Calculated properties

With HSEsol, we obtain for the (110) surface of Ni3Sn2Sb (space group Cmcm) (film thickness 11.8 Å) (remark: doubtful: it includes the strain energy of another functional's geometry) a specific surface energy of 1.45 J m-2.

Calculations on p-type transport in Cu4HfTe4 (space group I-42m) with HSE06 + SOC yield a S at carrier concentration 1e+18 cm⁻³ and T = 900 K of 731 uV/K, a S at carrier concentration 1e+19 cm⁻³ and T = 900 K of 533 uV/K, a S at carrier concentration 1e+20 cm⁻³ and T = 900 K of 340 uV/K and a S at carrier concentration 1e+21 cm⁻³ and T = 900 K of 164 uV/K.

With r2SCAN+U, we obtain for Y2NiFeO6 (space group P2_1/c) an elastic constant C11 of 283 GPa, an elastic constant C12 of 140 GPa, an elastic constant C13 of 128 GPa, an elastic constant C22 of 258 GPa, an elastic constant C23 of 149 GPa and an elastic constant C33 of 282 GPa.

With r2SCAN, we obtain for As in place of Si at the interface of C54-TiSi2(010) on Si(001) (0.67×10¹⁴ per cm²) (remark: an idealized interface; this method failed its lab check) a change in n-type Schottky barrier height (doped − undoped) of 0.01 eV.

Calculations on Ba2Pd4PtSb3 (space group P-4m2) with r2SCAN yield a Ba 5d PDOS at EF (states/eV/Ba atom) of 0.41, a Pd 4d PDOS at EF (states/eV/Pd atom) of 0.39, a Pt 5d PDOS at EF (states/eV/Pt atom) of 0.78, a Sb 5s PDOS at EF (states/eV/Sb atom) of 0.037 and a Sb 5p PDOS at EF (states/eV/Sb atom) of 0.65.

With r2SCAN, we obtain for the (101) surface of Zr3NbMoMnGe3 (space group P212121) a specific surface energy of 2.02 J m-2.

Calculations on Ba2Ag3Ga5 (space group P-4m2) with r2SCAN yield a CIELAB lightness L* of 81, an a* of 1, a b* of 2 and a colour coordinate C* (CIELAB) of 2.

Calculations on amorphous Ge28Se12Te60 with r2SCAN+rVV10 (remark: a learned potential made the glass; this method failed its lab check; its conductivities tend to be low) yield an Allen–Feldman thermal conductivity κAF at T = 600 K of 0.129 W m⁻¹ K⁻¹.

Calculations on AuSb2 (space group Pa-3) with r2SCAN yield a total DOS at the Fermi energy calculated with SOC of 0.43 per eV per atom.

Calculations on the rhombohedral Ga2O3 (0001)/MoSe2 (0001) interface with r2SCAN+rVV10 yield a work of separation (WoS) of 0.443 J m-2, a shortest interfacial contact distance of 2.80 Å and an interface dipole potential of 0.507 eV.

With r2SCAN+rVV10, we obtain for the Gd2BiO2 (001)/CaO (100) interface a shortest interfacial contact distance of 3.48 Å and an interface dipole potential of 0.740 eV.

Calculations on Cu_Be in Be2C (space group Fm-3m) (at the allowed chemical potentials that minimize its formation energy) with r2SCAN with HSE06 band edges yield a defect formation energy with EF halfway between the VBM and CBM of 2.32 eV.